When LaPtIn (P$\bar{6}$2m) is calculated with DFT-PBE, the cell volume V (9 atoms) is 219.1 Å³.
We ran DFT (r2SCAN) on Na$_{3}$GaAs$_{2}$ (Ibam) and found that its conventional cell volume is 586.3 Å³, its number of atoms in the cell is 24 and its volume per atom is 24.43 Å³.
We ran DFT-PBEsol on c-Zr$_{3}$N$_{4}$ and found that its unit cell volume is 301.3 Å³ and its number of atoms in the cell is 28.
We ran DFT (r2SCAN) on V$_{2}$As (I4/mmm) and found that its unit cell volume is 174.6 Å³ and its number of formula units Z is 4.
When Tl$_{4}$CdU$_{3}$O$_{12}$ (Im$\bar{3}$m) is calculated with DFT (r2SCAN), the conventional cell volume (Z = 2) is 644.4 Å³.
When B2 PtTi is calculated with PET-OMat-S (machine-learned potential), the cell volume V is 32.05 Å³ and the number of formula units Z is 1.
We ran DFT (r2SCAN) on Sc$_{3}$AsTe$_{2}$ (R$\bar{3}$m) and found that its cell volume (hexagonal axes, 18 atoms) is 427.3 Å³.
We ran DFT-PBEsol on Ti$_{3}$CrCN$_{3}$ (Cm) and found that its volume of the unit cell is 146.8 Å³ and its number of atoms in the cell is 16.
When CoPd (Pmma) is calculated with DFT (r2SCAN), the cell volume (Z = 2) is 52.56 Å³ and the volume per atom is 13.14 Å³.
We ran DFT (r2SCAN) on CdRh$_{2}$Se$_{4}$ (C2/m) and found that its unit cell volume (14 atoms) is 303.1 Å³.
We ran PET-OMat-S+D3(BJ) (machine-learned potential) on chalcopyrite MgGeSb$_{2}$ and found that its unit cell volume is 498.1 Å³, its number of formula units Z is 4 and its volume per atom is 31.13 Å³.
When K$_{2}$S$_{2}$O$_{6}$ (P$\bar{3}$m1) is calculated with DFT-PBE, the volume of the unit cell (10 atoms) is 172.3 Å³.
We ran DFT (r2SCAN) on CHA-type SiO$_{2}$ and found that its volume of the conventional unit cell (hexagonal axes, 108 atoms) is 2376 Å³ and its volume per atom is 22.00 Å³.
We ran BLYP on Na$_{2}$Mg$_{2}$PSb (P4mm) and found that its cell volume is 153.5 Å³, its number of formula units Z is 1 and its volume per atom is 25.58 Å³.
We ran DFT (r2SCAN) on PbSi$_{5}$C$_{2}$Ge$_{4}$ (Cm) and found that its unit-cell volume (Z = 2) is 446.5 Å³ and its volume per atom is 18.60 Å³.
We ran SevenNet-l3i5 (machine-learned potential) on NbMn8Co3 (P3m1) and found that its cell volume V is 140.3 Å³ and its number of formula units Z is 1.
When Fr$_{3}$GaO$_{3}$ (C2/m) is calculated with r2SCAN+rVV10, the unit cell volume is 686.0 Å³, the number of formula units Z is 4 and the volume per atom is 24.50 Å³.
When Cu$_{4}$Zn$_{2}$SiGeS$_{8}$ (C2) is calculated with hybrid DFT (HSE06), the unit cell volume is 596.3 Å³ and the number of formula units Z is 2.
We ran PET-MAD-S 1.6 (machine-learned potential) on Sc$_{4}$AuSe$_{3}$ (P2/c) and found that its cell volume V (16 atoms) is 334.7 Å³.
We ran PBE+D3(BJ) on Bi2Sb2SeTe5 (Cm) and found that its unit cell volume (20 atoms) is 633.0 Å³.
We ran DFT-PBE on Al3P2As (I-4m2) and found that its cell volume V (Z = 2) is 260.6 Å³.
When hcp Hf (P63/mmc) is calculated with PET-MAD-S 1.6 (machine-learned potential), the volume of the unit cell is 45.03 Å³ and the number of atoms in the cell is 2.
We ran DFT-PBEsol on Mn$_{3}$Ni$_{2}$ (P4/mmm) (remark: doubtful) and found that its cell volume (10 atoms) is 115.8 Å³.
We ran r2SCAN+rVV10 on CdSn$_{2}$Bi$_{2}$ (I4/mmm) and found that its unit cell volume is 345.1 Å³ and its number of atoms in the cell is 10.